When Mn5Pt (Cmmm) is calculated with PBEsol+DMFT, the γ is 72.30 mJ/(mol K²).
When Co2AlGe2 (C2/m) is calculated with PBEsol+DMFT, the γ is 4.735 mJ/(mol K²).